Simulation summary

Crystal; Method; Remark; Result
W7Si2P metallic glass; r²SCAN; a learned potential made the glass; "c_v (harmonic, 100 K) 0.106 J/g·K; c_v (harmonic, 150 K) 0.134 J/g·K; c_v (harmonic, 200 K) 0.150 J/g·K; c_v (harmonic, 250 K) 0.160 J/g·K; c_v (harmonic, 300 K) 0.165 J/g·K; c_v (harmonic, 400 K) 0.172 J/g·K"
amorphous germanium-antimony-selenium-sulfur (22 at.% Ge, 20 at.% Sb, 19 at.% Se and 39 at.% S); r²SCAN+rVV10; a learned potential made the glass; "c_v (harmonic, 100 K) 0.229 J/g·K; c_v (harmonic, 150 K) 0.283 J/g·K; c_v (harmonic, 200 K) 0.313 J/g·K; c_v (harmonic, 250 K) 0.330 J/g·K; c_v (harmonic, 300 K) 0.340 J/g·K; c_v (harmonic, 400 K) 0.352 J/g·K"
a-SiN0.053 (2.368 g/cm3); r²SCAN+rVV10; a learned potential made the glass; "c_v (harmonic, 500 K) 0.832 J/g·K; c_v (harmonic, 600 K) 0.855 J/g·K"
amorphous copper-nitrogen (68 at.% Cu and 32 at.% N); r²SCAN; a learned potential made the glass; "c_v (harmonic, 100 K) 0.260 J/g·K; c_v (harmonic, 150 K) 0.325 J/g·K; c_v (harmonic, 200 K) 0.372 J/g·K; c_v (harmonic, 250 K) 0.407 J/g·K; c_v (harmonic, 300 K) 0.432 J/g·K; c_v (harmonic, 400 K) 0.464 J/g·K"
a-IGZO (Zn:In:Ga = 43:33:24); r²SCAN+rVV10; a learned potential made the glass; "c_v (harmonic, 100 K) 0.199 J/g·K; c_v (harmonic, 150 K) 0.286 J/g·K; c_v (harmonic, 200 K) 0.352 J/g·K; c_v (harmonic, 250 K) 0.400 J/g·K; c_v (harmonic, 300 K) 0.435 J/g·K; c_v (harmonic, 400 K) 0.477 J/g·K"
amorphous C81H19 at 2.298 g/cm³; r²SCAN+rVV10; a learned potential made the glass; "c_v (harmonic, 100 K) 0.124 J/g·K; c_v (harmonic, 150 K) 0.270 J/g·K; c_v (harmonic, 200 K) 0.442 J/g·K; c_v (harmonic, 250 K) 0.624 J/g·K; c_v (harmonic, 300 K) 0.804 J/g·K; c_v (harmonic, 400 K) 1.13 J/g·K"
a-Si0.441B0.103N0.456:H (32 at.% H, 2.419 g/cm3); r²SCAN+rVV10; a learned potential made the glass; "c_v (harmonic, 500 K) 1.21 J/g·K; c_v (harmonic, 600 K) 1.32 J/g·K"
amorphous germanium-silicon-arsenic-selenium (30 at.% Ge, 12 at.% Si, 28 at.% As and 30 at.% Se); r²SCAN+rVV10; a learned potential made the glass; "c_v (harmonic, 100 K) 0.225 J/g·K; c_v (harmonic, 150 K) 0.278 J/g·K; c_v (harmonic, 200 K) 0.306 J/g·K; c_v (harmonic, 250 K) 0.322 J/g·K; c_v (harmonic, 300 K) 0.332 J/g·K; c_v (harmonic, 400 K) 0.342 J/g·K"
titanium-zirconium-silicon metallic glass (43 at.% Ti, 30 at.% Zr and 27 at.% Si); r²SCAN; a learned potential made the glass; "c_v (harmonic, 100 K) 0.236 J/g·K; c_v (harmonic, 150 K) 0.321 J/g·K; c_v (harmonic, 200 K) 0.367 J/g·K; c_v (harmonic, 250 K) 0.393 J/g·K; c_v (harmonic, 300 K) 0.408 J/g·K; c_v (harmonic, 400 K) 0.425 J/g·K"
a-HZO (Hf:Zr = 90:10); r²SCAN+rVV10; a learned potential made the glass; "c_v (harmonic, 500 K) 0.331 J/g·K; c_v (harmonic, 600 K) 0.342 J/g·K"
amorphous W57B31Nb12; r²SCAN; a learned potential made the glass; "c_v (harmonic, 500 K) 0.194 J/g·K; c_v (harmonic, 600 K) 0.198 J/g·K"
amorphous Hf54Si36Al10 oxide; r²SCAN+rVV10; a learned potential made the glass; "c_v (harmonic, 100 K) 0.142 J/g·K; c_v (harmonic, 150 K) 0.215 J/g·K; c_v (harmonic, 200 K) 0.275 J/g·K; c_v (harmonic, 250 K) 0.322 J/g·K; c_v (harmonic, 300 K) 0.359 J/g·K; c_v (harmonic, 400 K) 0.411 J/g·K"
a-(Hf0.82Si0.18)O2; r²SCAN+rVV10; a learned potential made the glass; "c_v (harmonic, 100 K) 0.124 J/g·K; c_v (harmonic, 150 K) 0.184 J/g·K; c_v (harmonic, 200 K) 0.232 J/g·K; c_v (harmonic, 250 K) 0.269 J/g·K; c_v (harmonic, 300 K) 0.297 J/g·K; c_v (harmonic, 400 K) 0.334 J/g·K"
amorphous Ta58Zr42 oxide; r²SCAN+rVV10; a learned potential made the glass; "c_v (harmonic, 100 K) 0.142 J/g·K; c_v (harmonic, 150 K) 0.212 J/g·K; c_v (harmonic, 200 K) 0.267 J/g·K; c_v (harmonic, 250 K) 0.309 J/g·K; c_v (harmonic, 300 K) 0.339 J/g·K; c_v (harmonic, 400 K) 0.379 J/g·K"
a-Si-La-Sr-O (cation ratio Si:La:Sr = 56:35:9); r²SCAN+rVV10; a learned potential made the glass; "c_v (harmonic, 500 K) 0.575 J/g·K; c_v (harmonic, 600 K) 0.602 J/g·K"
amorphous antimony-selenium (22 at.% Sb and 78 at.% Se); r²SCAN+rVV10; -; "c_v (harmonic, 500 K) 0.278 J/g·K; c_v (harmonic, 600 K) 0.279 J/g·K"
iron-tantalum-silicon metallic glass (64 at.% Fe, 20 at.% Ta and 16 at.% Si); r²SCAN; "a learned potential made the glass; some cells are partly ordered"; "c_v (harmonic, 500 K) 0.315 J/g·K; c_v (harmonic, 600 K) 0.319 J/g·K"
a-Zr-Ti-La-O (cation ratio Zr:Ti:La = 50:39:11); r²SCAN+rVV10; a learned potential made the glass; "c_v (harmonic, 100 K) 0.192 J/g·K; c_v (harmonic, 150 K) 0.303 J/g·K; c_v (harmonic, 200 K) 0.390 J/g·K; c_v (harmonic, 250 K) 0.454 J/g·K; c_v (harmonic, 300 K) 0.500 J/g·K; c_v (harmonic, 400 K) 0.559 J/g·K"
iron-zirconium-boron metallic glass (80 at.% Fe, 5 at.% Zr and 15 at.% B); r²SCAN; a learned potential made the glass; "c_v (harmonic, 500 K) 0.468 J/g·K; c_v (harmonic, 600 K) 0.475 J/g·K"
amorphous Cu55B16Zr16Co13; r²SCAN; a learned potential made the glass; "c_v (harmonic, 500 K) 0.404 J/g·K; c_v (harmonic, 600 K) 0.409 J/g·K"
amorphous Zr82La18 oxynitride with 42% N; r²SCAN+rVV10; a learned potential made the glass; "c_v (harmonic, 100 K) 0.167 J/g·K; c_v (harmonic, 150 K) 0.254 J/g·K; c_v (harmonic, 200 K) 0.320 J/g·K; c_v (harmonic, 250 K) 0.368 J/g·K; c_v (harmonic, 300 K) 0.402 J/g·K; c_v (harmonic, 400 K) 0.445 J/g·K"
amorphous Zn67Ge28Al5 oxide; r²SCAN+rVV10; a learned potential made the glass; "c_v (harmonic, 100 K) 0.231 J/g·K; c_v (harmonic, 150 K) 0.330 J/g·K; c_v (harmonic, 200 K) 0.405 J/g·K; c_v (harmonic, 250 K) 0.462 J/g·K; c_v (harmonic, 300 K) 0.505 J/g·K; c_v (harmonic, 400 K) 0.561 J/g·K"
amorphous Ge20Ag11Se47S22; r²SCAN+rVV10; a learned potential made the glass; "c_v (harmonic, 100 K) 0.231 J/g·K; c_v (harmonic, 150 K) 0.280 J/g·K; c_v (harmonic, 200 K) 0.306 J/g·K; c_v (harmonic, 250 K) 0.321 J/g·K; c_v (harmonic, 300 K) 0.330 J/g·K; c_v (harmonic, 400 K) 0.339 J/g·K"
a-B:H (20 at.% H, 1.748 g/cm3); r²SCAN+rVV10; "a learned potential made the glass; the alloy has partly unmixed"; "c_v (harmonic, 500 K) 1.93 J/g·K; c_v (harmonic, 600 K) 2.11 J/g·K"